First-principles data

Compound  Symmetry  Theory  Result  experiment
Y3NiRh  P21/m  r2SCAN  energy above hull 37 meV/atom; cohesive energy 5.00 eV/atom; states at Fermi level 0.70 per eV per atom; unenhanced Sommerfeld coefficient 8.25 mJ/(mol K²); density 6.18 g/cm³  -
Pd$_{6}$BeSb$_{2}$  P-62m  r2SCAN  energy above hull 7 meV/atom; cohesive energy 4.19 eV/atom; states at Fermi level 0.26 per eV per atom; unenhanced Sommerfeld coefficient 5.49 mJ/(mol K²); density 10.47 g/cm³; formation energy with spin-orbit coupling -0.465 eV/atom  -
TiRhCu  C2/c  r2SCAN  energy above hull 44 meV/atom; cohesive energy 5.18 eV/atom; states at Fermi level 0.43 per eV per atom; unenhanced Sommerfeld coefficient 3.03 mJ/(mol K²); density 8.58 g/cm³  -
NbTe2  R3m  r²SCAN+rVV10  energy above hull 0.0 meV/atom; cohesive energy 4.47 eV/atom; states at Fermi level 0.41 per eV per atom; unenhanced Sommerfeld coefficient 2.88 mJ/(mol K²); density 6.98 g/cm³; formation energy with spin-orbit coupling -0.539 eV/atom  NbTe2 (C2/m): Sommerfeld coefficient = 3 mJ/(mol K²); NbTe2 (hexagonal): density = 7.6 g/cm³ (298 K)
Rb$_{4}$AgCl$_{7}$  C2/m  r²SCAN+rVV10  energy above hull 77 meV/atom; cohesive energy 2.97 eV/atom; states at Fermi level 0.007 per eV per atom; unenhanced Sommerfeld coefficient 0.19 mJ/(mol K²); density 2.99 g/cm³  -
CuTaTe₂  #11  r2SCAN  energy above hull 54 meV/atom; cohesive energy 4.38 eV/atom; states at Fermi level 0.31 per eV per atom; unenhanced Sommerfeld coefficient 2.88 mJ/(mol K²); density 9.25 g/cm³; formation energy with spin-orbit coupling -0.279 eV/atom  -
Sr$_{2}$La$_{4}$Sn$_{3}$O$_{2}$  I4/mmm  r2SCAN  energy above hull 44 meV/atom; cohesive energy 4.84 eV/atom; states at Fermi level 0.20 per eV per atom; unenhanced Sommerfeld coefficient 5.3 mJ/(mol K²); density 5.62 g/cm³; formation energy with spin-orbit coupling -1.680 eV/atom  -
CaMgPt  P-62m  r2SCAN  energy above hull 10 meV/atom; cohesive energy 4.02 eV/atom; states at Fermi level 0.33 per eV per atom; unenhanced Sommerfeld coefficient 2.37 mJ/(mol K²); density 6.66 g/cm³; formation energy with spin-orbit coupling -0.827 eV/atom  -
NbNi$_{2}$B$_{4}$  Immm  r2SCAN  energy above hull 34 meV/atom; cohesive energy 6.24 eV/atom; states at Fermi level 0.39 per eV per atom; unenhanced Sommerfeld coefficient 6.51 mJ/(mol K²); density 6.99 g/cm³  -
Cs$_{2}$CrCl$_{4}$  I4/mmm  r²SCAN+rVV10  energy above hull 9 meV/atom; cohesive energy 3.53 eV/atom; states at Fermi level 0.12 per eV per atom; unenhanced Sommerfeld coefficient 1.89 mJ/(mol K²); density 3.59 g/cm³  -
Ba$_{3}$Rh$_{2}$Zn$_{4}$  C2/m  r2SCAN  energy above hull 93 meV/atom; cohesive energy 2.83 eV/atom; states at Fermi level 0.53 per eV per atom; unenhanced Sommerfeld coefficient 11.16 mJ/(mol K²); density 6.23 g/cm³  -
Sr$_{2}$AgAl$_{7}$  P4mm  r2SCAN  energy above hull 0.0 meV/atom; cohesive energy 3.45 eV/atom; states at Fermi level 0.23 per eV per atom; unenhanced Sommerfeld coefficient 5.3 mJ/(mol K²); density 3.58 g/cm³  -
LaScAl2  P4/mmm  r2SCAN  energy above hull 51 meV/atom; cohesive energy 4.21 eV/atom; states at Fermi level 0.49 per eV per atom; unenhanced Sommerfeld coefficient 4.60 mJ/(mol K²); density 4.24 g/cm³  -
Sc12ZrIn3  P4/mmm  r2SCAN  energy above hull 36 meV/atom; cohesive energy 4.08 eV/atom; states at Fermi level 0.70 per eV per atom; unenhanced Sommerfeld coefficient 26.2 mJ/(mol K²); density 4.31 g/cm³  -
NiPdAu$_{2}$  P4/mmm  r2SCAN  energy above hull 85 meV/atom; cohesive energy 3.89 eV/atom; states at Fermi level 0.69 per eV per atom; unenhanced Sommerfeld coefficient 6.48 mJ/(mol K²); density 15.32 g/cm³; formation energy with spin-orbit coupling -0.009 eV/atom  -
Mg8Pd2Al  C2/m  r2SCAN  energy above hull 120 meV/atom; cohesive energy 2.55 eV/atom; states at Fermi level 0.33 per eV per atom; unenhanced Sommerfeld coefficient 8.5 mJ/(mol K²); density 3.18 g/cm³  -
Zr2ZnGa3  R-3m  r2SCAN  energy above hull 53 meV/atom; cohesive energy 4.12 eV/atom; states at Fermi level 0.46 per eV per atom; unenhanced Sommerfeld coefficient 6.48 mJ/(mol K²); density 7.52 g/cm³  -
ZrGa$_{2}$Al  I-4m2  r2SCAN  energy above hull 28 meV/atom; cohesive energy 4.27 eV/atom; states at Fermi level 0.27 per eV per atom; unenhanced Sommerfeld coefficient 2.52 mJ/(mol K²); density 6.20 g/cm³  -
HfNi$_{5}$  Cmmm  r2SCAN  energy above hull 82 meV/atom; cohesive energy 5.19 eV/atom; states at Fermi level 0.98 per eV per atom; unenhanced Sommerfeld coefficient 13.86 mJ/(mol K²); density 10.95 g/cm³; formation energy with spin-orbit coupling -0.257 eV/atom  -
VPd$_{6}$Cu$_{5}$  Cmmm  r2SCAN  energy above hull 0.0 meV/atom; cohesive energy 4.23 eV/atom; states at Fermi level 0.46 per eV per atom; unenhanced Sommerfeld coefficient 13.1 mJ/(mol K²); density 10.38 g/cm³  -
Zn$_{3}$GaAl  C2/m  r2SCAN  energy above hull 113 meV/atom; cohesive energy 2.06 eV/atom; states at Fermi level 0.27 per eV per atom; unenhanced Sommerfeld coefficient 3.25 mJ/(mol K²); density 5.89 g/cm³  -
Ti$_{8}$BiSb$_{2}$  C2/m  r2SCAN  energy above hull 75 meV/atom; cohesive energy 4.39 eV/atom; states at Fermi level 0.55 per eV per atom; unenhanced Sommerfeld coefficient 14.3 mJ/(mol K²); density 6.68 g/cm³; formation energy with spin-orbit coupling -0.303 eV/atom  -
La$_{3}$Mg$_{2}$In$_{4}$  C2/m  r2SCAN  energy above hull 22 meV/atom; cohesive energy 3.32 eV/atom; states at Fermi level 0.54 per eV per atom; unenhanced Sommerfeld coefficient 11.43 mJ/(mol K²); density 5.93 g/cm³  -
LiMn$_{2}$I$_{6}$  P-31m  r²SCAN+U+rVV10  energy above hull 42 meV/atom; states at Fermi level 0.66 per eV per atom; unenhanced Sommerfeld coefficient 13.95 mJ/(mol K²); density 4.93 g/cm³; formation energy with spin-orbit coupling -0.820 eV/atom  -
Cu$_{3}$Cr$_{8}$GeS$_{16}$  R3m  r2SCAN  energy above hull 0.0 meV/atom; cohesive energy 4.13 eV/atom; states at Fermi level 0.29 per eV per atom; unenhanced Sommerfeld coefficient 18.8 mJ/(mol K²); density 4.07 g/cm³  -
CoIrPt  I4mm  r2SCAN  energy above hull 103 meV/atom; cohesive energy 5.83 eV/atom; states at Fermi level 1.10 per eV per atom; unenhanced Sommerfeld coefficient 7.74 mJ/(mol K²); density 18.2 g/cm³; formation energy with spin-orbit coupling 0.006 eV/atom  -
Zr7Ru3  P63mc  r2SCAN  energy above hull 93 meV/atom; cohesive energy 6.21 eV/atom; states at Fermi level 0.97 per eV per atom; unenhanced Sommerfeld coefficient 22.8 mJ/(mol K²); density 7.58 g/cm³  -
Mg$_{3}$TiNi$_{2}$  Fd-3m  r2SCAN  energy above hull 0.0 meV/atom; cohesive energy 3.44 eV/atom; states at Fermi level 0.43 per eV per atom; unenhanced Sommerfeld coefficient 6.12 mJ/(mol K²); density 4.09 g/cm³  -
BaEuAg2As2  P-3m1  r²SCAN+rVV10  energy above hull 0.0 meV/atom; cohesive energy 3.78 eV/atom; states at Fermi level 0.08 per eV per atom; unenhanced Sommerfeld coefficient 1.08 mJ/(mol K²); density 7.20 g/cm³  -
SrMgTiPt$_{2}$  I-4m2  r2SCAN  energy above hull 63 meV/atom; cohesive energy 4.73 eV/atom; states at Fermi level 0.78 per eV per atom; unenhanced Sommerfeld coefficient 9.20 mJ/(mol K²); density 8.64 g/cm³; formation energy with spin-orbit coupling -0.804 eV/atom  -
MgHfPtGa  F-43m  r2SCAN  energy above hull 116 meV/atom; cohesive energy 4.86 eV/atom; states at Fermi level 0.36 per eV per atom; unenhanced Sommerfeld coefficient 3.40 mJ/(mol K²); density 11.24 g/cm³; formation energy with spin-orbit coupling -0.703 eV/atom  -
Cs$_{2}$LaNp$_{3}$O$_{12}$  R-3m  r2SCAN  energy above hull 27 meV/atom; cohesive energy 5.85 eV/atom; states at Fermi level 0.82 per eV per atom; unenhanced Sommerfeld coefficient 34.9 mJ/(mol K²); density 6.25 g/cm³; formation energy with spin-orbit coupling -2.991 eV/atom  -